Calculated properties

Dy3Cu4Sn4 (space group Immm)
functional: r2SCAN
worst-axis resistivity scaling figure of merit ρ0 × λ: 50.8 ×10⁻¹⁶ Ω m²

IrSbS (space group Pca2_1), conduction electrons
functional: HSE06 + SOC
maximum PF/τ at 300 K with a Seebeck coefficient of at least 100 μV/K in magnitude: 3.2 ×10¹⁰ W/(m K² s)
maximum PF/τ at 600 K with a Seebeck coefficient of at least 100 μV/K in magnitude: 8.5 ×10¹⁰ W/(m K² s)